DFT results

r2SCAN run on α-NaHg finished: unscreened plasma energy of free electrons = 4.92 eV, least unscreened plasma energy over polarisations = 3.29 eV, lowest plasmon = 2.50 eV, width of clear window above plasmon = 0.00 eV, plasmonic quality −ε1/ε2 at 633 nm = 2.6, sunlight absorbed by an opaque piece = 27 %
r2SCAN run on YNi2AsN (#63) finished: formation energy = -0.88 eV per atom
r2SCAN run on BaMn2C2 (#139) finished: elastic constant (C11) = 220 GPa, elastic constant (C12) = 13.3 GPa, elastic constant (C13) = 44.4 GPa, elastic constant (C33) = 149 GPa, elastic constant (C44) = 23.6 GPa, elastic constant (C66) = 82.2 GPa
r2SCAN run on Sr2Pd4CuSb3 (#115) finished: states at the Fermi level per eV per atom of its element (Sr 4d) = 0.40, states at the Fermi level per eV per atom of its element (Pd 4d) = 0.33, states at the Fermi level per eV per atom of its element (Cu 3d) = 0.12, states at the Fermi level per eV per atom of its element (Sb 5s) = 0.042, states at the Fermi level per eV per atom of its element (Sb 5p) = 0.57